Task: estimate the mBEEF result for a V_Na^{0} center in Na2NiH4 [I4/mmm, #139] (35-atom simulation cell, with respect to the elemental phases) (remark: doubtful: it includes the strain energy of another functional's geometry).
Answer: defect formation enthalpy ΔHf 0.81 eV

Q: What does r²SCAN+D3(BJ) give for a neutral Ga vacancy (next to 2 As and 2 P) in InGa2PAs2 [Cm] (36-atom cell, from the pure elements) (remark: doubtful: it includes the strain energy of another functional's geometry)?
A: The defect formation enthalpy ΔHf is 4.25 eV.

Q: What does r2SCAN meta-GGA give for a V_Al^{0} center in Ag4Al7 [C2/m, #12] (Al-rich chemical potentials)?
A: The defect formation enthalpy ΔHf is 0.57 eV.

Task: estimate the r²SCAN+U result for a neutral O vacancy in Sr2HfTiO6 [P21/c] (O-rich).
Answer: defect formation enthalpy ΔHf 6.76 eV

Q: What does DFT-LDA give for a neutral Ca vacancy in Ca2Pd3AgSb4 [P-4m2] (30-atom cell, from the pure elements) (remark: doubtful: it includes the strain energy of another functional's geometry)?
A: The defect formation enthalpy ΔHf is 3.72 eV.

Q: What does r²SCAN+rVV10 give for a V_Se^{0} center in defect chalcopyrite CdGa2Se4 (Se-rich chemical potentials)?
A: The defect formation enthalpy ΔHf is 2.77 eV.

Task: estimate the revTPSS result for a Nb_i^{0} center in Li7NbO6 [R3, #146] (28-atom simulation cell, with respect to the elemental phases) (remark: doubtful: it includes the strain energy of another functional's geometry).
Answer: defect formation enthalpy ΔHf 3.34 eV

Q: What does HSE06 hybrid DFT give for a V_Cs^{0} center in CsSnSb [C2/m, #12] (36-atom simulation cell, with respect to the elemental phases) (remark: doubtful: it includes the strain energy of another functional's geometry)?
A: The defect formation enthalpy ΔHf is 1.51 eV.

Task: estimate the GGA-PBEsol result for a H_i^{0} center in Sb3O4Cl [P2/c, #13] (32-atom simulation cell, with respect to the elemental phases) (remark: doubtful: this method may have relaxed the cell to another structure than the given one).
Answer: defect formation enthalpy ΔHf 1.29 eV

Task: estimate the r2SCAN meta-GGA result for a V_B^{0} center (next to 3 N) in B5N4P [Imm2, #44] (70-atom simulation cell, with respect to the elemental phases).
Answer: defect formation enthalpy ΔHf 3.48 eV

Task: estimate the r2SCAN meta-GGA result for a V_Ga^{0} center (site 3 of 5) in Ba2Ga7Sn [P-4m2, #115] (30-atom simulation cell, with respect to the elemental phases).
Answer: defect formation enthalpy ΔHf 0.53 eV

Q: What does HSE06 hybrid DFT give for a V_Ti^{0} center (next to 6 Ge, 3 Ni and 1 Pt) in Ti3Pt2NiGe3 [P3m1, #156] (36-atom simulation cell, with respect to the elemental phases) (remark: doubtful: it includes the strain energy of another functional's geometry)?
A: The defect formation enthalpy ΔHf is 5.20 eV.

Task: estimate the PET-MAD-S 1.6 (machine-learned potential) result for a Pd_i^{0} center in LaY3Pd12 [P4/mmm, #123] (32-atom simulation cell, with respect to the elemental phases).
Answer: defect formation enthalpy ΔHf 1.89 eV

Task: estimate the r2SCAN meta-GGA result for a B_i^{0} center in MgY4Te5 [I4/m, #87] (30-atom simulation cell, with respect to the elemental phases).
Answer: defect formation enthalpy ΔHf 1.19 eV

Task: estimate the r²SCAN+rVV10 result for a V_Hf^{0} center (next to 3 C and 3 N) in CrHfCN [P3m1, #156] (48-atom simulation cell, with respect to the elemental phases) (remark: doubtful: it includes the strain energy of another functional's geometry).
Answer: defect formation enthalpy ΔHf 6.98 eV

Q: What does r²SCAN+rVV10 give for a neutral Te vacancy in GeSiTe3 [P-31m] (Te-rich)?
A: The defect formation enthalpy ΔHf is 1.48 eV.

Task: estimate the r2SCAN meta-GGA result for a neutral O vacancy in Zn2Sc2O5 [R3m] (site 3a at 0 0 0.48, O-rich).
Answer: defect formation enthalpy ΔHf 4.71 eV

Q: What does r²SCAN+SOC give for a V_Cd^{0} center (site 1 of 4) in Cd4SnS4Se [R3m, #160] (30-atom simulation cell, with respect to the elemental phases) (remark: doubtful: it includes the strain energy of another functional's geometry)?
A: The defect formation enthalpy ΔHf is 1.16 eV.

Task: estimate the SevenNet-0 (machine-learned potential) result for an Au_Cs^{0} center in Cs2AuBi [Cmcm, #63] (32-atom simulation cell, with respect to the elemental phases).
Answer: defect formation enthalpy ΔHf 0.46 eV

Q: What does PET-MAD-S 1.6 (machine-learned potential) give for a V_La^{0} center in LaPd4Al [Cmmm, #65] (36-atom simulation cell, with respect to the elemental phases)?
A: The defect formation enthalpy ΔHf is 4.67 eV.

Q: What does OFR2 give for a Cu_Nb^{0} center in NbPdCu4 [F-43m, #216] (24-atom simulation cell, with respect to the elemental phases) (remark: doubtful: it includes the strain energy of another functional's geometry)?
A: The defect formation enthalpy ΔHf is 0.83 eV.

Task: estimate the BEEF-vdW result for a neutral Se vacancy (site 1 of 2) in Sc5AsSe4 [Immm] (30-atom cell, from the pure elements) (remark: doubtful: it includes the strain energy of another functional's geometry).
Answer: defect formation enthalpy ΔHf 3.57 eV

Task: estimate the r2SCAN meta-GGA result for a V_Ca^{0} center in Ca11Al14O32 [C2, #5] (2a position, fractional coordinates 0, 0, 0, calcium-rich environment).
Answer: defect formation enthalpy ΔHf 9.54 eV

Task: estimate the BEEF-vdW result for a neutral Ge vacancy in Ba2SnGe [P21/m] (32-atom cell, from the pure elements) (remark: doubtful: it includes the strain energy of another functional's geometry).
Answer: defect formation enthalpy ΔHf 1.59 eV

Q: What does r2SCAN meta-GGA give for a V_Al^{0} center in Mn2CoAl [F-43m, #216] (Al-rich chemical potentials)?
A: The defect formation enthalpy ΔHf is 2.98 eV.

Q: What does HSE06 hybrid DFT give for a neutral B interstitial in Ni2B [Pnma] (24-atom cell, Ni-rich) (remark: doubtful: it includes the strain energy of another functional's geometry)?
A: The defect formation enthalpy ΔHf is 0.94 eV.

Task: estimate the r2SCAN meta-GGA result for a V_Fe^{0} center in CoFeRh4S8 [F-43m, #216] (Fe-rich chemical potentials).
Answer: defect formation enthalpy ΔHf 1.29 eV

Task: estimate the HSE06 hybrid DFT result for a neutral O interstitial in TlGeVCl6 [P312] (27-atom cell, from the pure elements) (remark: doubtful: it includes the strain energy of another functional's geometry).
Answer: defect formation enthalpy ΔHf 1.07 eV

Task: estimate the r2SCAN meta-GGA result for a V_Ni^{0} center in Ni9Al6Si10 [R3m, #160] (Ni-rich chemical potentials).
Answer: defect formation enthalpy ΔHf 1.36 eV

Q: What does GGA-PBEsol give for a V_Mg^{0} center (next to 3 Rh) in Ba4Mg2RhCu [P-6m2, #187] (32-atom simulation cell, with respect to the elemental phases) (remark: doubtful)?
A: The defect formation enthalpy ΔHf is 0.78 eV.

Q: What does r2SCAN meta-GGA give for a neutral Ni vacancy in V3Ni [Pm-3n] (Ni-rich)?
A: The defect formation enthalpy ΔHf is 3.55 eV.

Q: What does r2SCAN meta-GGA give for a C_As^{0} center in Ti4C2AsP [P-6m2, #187] (32-atom simulation cell, with respect to the elemental phases)?
A: The defect formation enthalpy ΔHf is 2.81 eV.